[DFT (r2SCAN)] NaGe2N3 (space group Cc, monoclinic): volume of the unit cell = 290.2 Å³, number of formula units Z = 4
[r2SCAN+rVV10] YInGa2I6 (yttrium indium gallium iodide) (space group R3, rhombohedral): volume of the unit cell (hexagonal axes) = 1226 Å³, number of formula units Z = 3, volume per atom = 40.87 Å³
[MACE-MPA-0 (machine-learned potential)] Zr2SiGe (space group Pmmm, orthorhombic): volume of the unit cell = 74.97 Å³, number of formula units Z = 1
[DFT (r2SCAN)] Sr3AuSn3 (space group C2/m): volume of the unit cell = 872.5 Å³, number of atoms in the cell = 28, volume per atom = 31.16 Å³
[vdW-DF2] LaPt3P (lanthanum platinum phosphide) (space group P4mm, tetragonal): volume of the unit cell (5 atoms) = 103.3 Å³
[DFT (r2SCAN)] MgPdGa (space group Pnma): volume of the unit cell = 197.4 Å³, number of atoms in the cell = 12, volume per atom = 16.45 Å³
[SevenNet-l3i5 (machine-learned potential)] GaAlO3 (gallium aluminum oxide) (space group Cm, monoclinic): volume of the unit cell (Z = 4) = 205.9 Å³
[PET-OMat-S (machine-learned potential)] Ta2Mo5 (space group R-3m): volume of the unit cell (hexagonal axes) = 344.3 Å³, number of atoms in the cell = 21
[DFT (r2SCAN)] intermetallic RaBa (space group Pm-3m, cubic): volume of the unit cell (Z = 1) = 137.1 Å³
[rVV10] orthorhombic NiGe (space group Pnma): volume of the unit cell (8 atoms) = 113.0 Å³
[r2SCAN+D3(BJ)-ATM] intermetallic Li3Cu (space group Fm-3m, cubic): volume of the unit cell (Z = 4) = 233.4 Å³, volume per atom = 14.59 Å³
[DFT (r2SCAN)] BeCu2PbSe4 (space group Ama2): volume of the unit cell = 721.3 Å³, number of formula units Z = 4
[Tersoff (force field)] quartz (SiO2) (space group P3_221, trigonal): volume of the unit cell (9 atoms) = 123.6 Å³, volume per atom = 13.74 Å³
[rSCAN] intermetallic MgRhCu2 (space group I-4m2, tetragonal): volume of the unit cell = 106.3 Å³, number of atoms in the cell = 8
[DFT (PBEsol)] Cd6HgTe7 (cadmium mercury telluride) (space group R3m, rhombohedral): volume of the unit cell (hexagonal axes) = 1446 Å³, number of atoms in the cell = 42, volume per atom = 34.43 Å³
[DFT (r2SCAN)] intermetallic TcRh2 (space group P-3m1, trigonal): volume of the unit cell (Z = 1) = 41.58 Å³
[DFT-LDA] MgBi2HfO6 (space group R3): volume of the unit cell (hexagonal axes, Z = 3) = 386.4 Å³
[DFT (r2SCAN)] intermetallic Ti3Cu2Al2 (space group I4mm, tetragonal): volume of the unit cell (Z = 2) = 207.0 Å³
[DFT (r2SCAN)] BeTiCTe (space group I2_12_12_1, orthorhombic): volume of the unit cell = 289.4 Å³, number of formula units Z = 4, volume per atom = 18.09 Å³
[DFT (r2SCAN)] Ca3Pt (space group Pnma): volume of the unit cell (Z = 4) = 485.8 Å³
[DFT (r2SCAN)] La3ZrAs5 (lanthanum zirconium arsenide) (space group P6_3/mcm, hexagonal): volume of the unit cell = 436.7 Å³, number of formula units Z = 2
[r2SCAN+D3(BJ)] Al4TeSeS2 (space group R3m): volume of the unit cell (hexagonal axes, 24 atoms) = 594.3 Å³
[AM05] KHI2 (space group R-3m, rhombohedral): volume of the unit cell (hexagonal axes) = 574.8 Å³, number of formula units Z = 3
[DFT (r2SCAN)] VGe2 (vanadium germanide) (space group P6_222, hexagonal): volume of the unit cell = 129.7 Å³, number of atoms in the cell = 9